{"formula": "Cu2ZnSnS4", "sg": "I-42m", "xc": "r2SCAN+rVV10", "unit cell volume (Z = 2) [Å³]": 313.0, "volume per atom [Å³]": 19.56}
{"formula": "1T-PtS2", "sg": "P-3m1", "xc": "r2SCAN+D3(BJ)", "unit-cell volume (3 atoms) [Å³]": 55.59, "volume per atom [Å³]": 18.53}
{"formula": "tetragonal ordered In0.8Al0.2Sb", "sg": "I-4m2", "xc": "LDA", "cell volume (20 atoms) [Å³]": 652.4}
{"formula": "K4SnGeSe6", "sg": "P1", "xc": "r2SCAN+rVV10", "unit cell volume [Å³]": 380.0, "number of formula units Z": 1}